| compound | space group | functional | result |
|---|---|---|---|
| CaAg2GeS4 | I-42m, #121 | MN12-SX | calculated band-gap energy 1.12 eV |
| HfW2O8 | P-3m1 | vdW-DF2 | reciprocal of the direction-averaged inverse hole effective mass 4.900 m0; Hill shear modulus 16.51 GPa; modulus of elasticity (Hill average) 42.86 GPa; C11 112.5 GPa; C12 60.06 GPa |